Simulation summary

Calculations on Al3RuCo2 (No. 123) with r²SCAN yield a unit cell volume (Z = 1) of 72.04 Å³.
Calculations on ZrTiN2 (P2/m) with SevenNet-0 (machine-learned potential) yield a unit cell volume of 44.40 Å³ and a number of formula units Z of 1.
With r2SCAN+rVV10, we obtain for Cs6Br3ClF2 (No. 12) a unit cell volume (Z = 2) of 909.1 Å³.
With PBEsol, we obtain for Pt4SrP6 (No. 15) a unit cell volume (44 atoms) of 751.2 Å³.
Calculations on CoPtRh3Al3 (P4mm) with r²SCAN yield a unit cell volume of 104.9 Å³ and a number of atoms in the cell of 8.
Calculations on Al2GaInSb4 (No. 25) with r²SCAN yield a unit cell volume of 244.9 Å³, a number of formula units Z of 1 and a volume per atom of 30.62 Å³.
With r²SCAN, we obtain for Cr2MnCoP2 (Pmc21) a unit cell volume (12 atoms) of 139.3 Å³.
Calculations on GaNi4Sc (No. 216) with HISS yield a unit cell volume of 298.6 Å³ and a number of formula units Z of 4.
Calculations on PuCl3 (No. 176) with r²SCAN yield a unit cell volume of 203.8 Å³ and a number of atoms in the cell of 8.
With HSEsol, we obtain for RaTi2O5 (Pnma) a unit cell volume of 439.0 Å³ and a number of formula units Z of 4.
Calculations on Sn2CoLa6 (No. 189) with PBEsol yield a unit cell volume of 261.2 Å³ and a number of atoms in the cell of 9.
With PBEsol, we obtain for AlPO4 (No. 82) a unit cell volume of 189.5 Å³ and a number of atoms in the cell of 12.
With r²SCAN, we obtain for ZnBa3O4 (No. 25) a unit cell volume of 148.6 Å³ and a number of atoms in the cell of 8.
With PET-MAD-S 1.6 (machine-learned potential), we obtain for Ca2SbCl (No. 156) a unit cell volume (Z = 1) of 136.5 Å³ and a volume per atom of 34.13 Å³.
Calculations on β-CoGa with MACE-MPA-0 (machine-learned potential) yield a unit cell volume (Z = 1) of 23.93 Å³ and a volume per atom of 11.97 Å³.
Calculations on ZnSiN2 (P-6m2) with PET-MAD-S 1.6 (machine-learned potential) yield a unit cell volume of 47.66 Å³, a number of atoms in the cell of 4 and a volume per atom of 11.91 Å³.